Simulation summary

Th2S3-type titanium sesquioxide (No. 62) was studied in r2SCAN+U, where its 0 K compliance matrix element S11 equals 2.69 1/TPa, its 0 K compliance matrix element S22 equals 3.10 1/TPa, its 0 K compliance matrix element S33 equals 3.58 1/TPa, its 0 K compliance matrix element S12 equals -0.24 1/TPa, its 0 K compliance matrix element S13 equals -1.05 1/TPa and its 0 K compliance matrix element S23 equals -0.90 1/TPa.